Computed values

LiCaAlAs₂ (P3m1, #156); DFT (r2SCAN); calculated least direct gap: 0.95 eV
GdBi₂O₄Br (P4/mmm, #123); r2SCAN+rVV10; calculated least direct gap: 1.82 eV
Si₃As₂ (C2/m, #12); hybrid DFT (HSE06); calculated least direct gap: 0.47 eV
LiBaZn₃As₃ (R3m, #160); hybrid DFT (HSE06); calculated least direct gap: 1.11 eV